Calculated properties

Crystal & Space group & System & Method & Remark & Result \\
\hline
Mg2Zn2S3Te & R3m & - & r2SCAN & - & wavenumber of the lowest-lying optical phonon at the Brillouin zone centre (negative if imaginary) 34.55 1/cm \\
Ga2O3 & - & O migration by the vacancy mechanism, β-phase, charge +2 & r2SCAN & not checked against measurements & single-hop diffusion barrier at the shortest hop distance of 2.61 Å 1.64 eV \\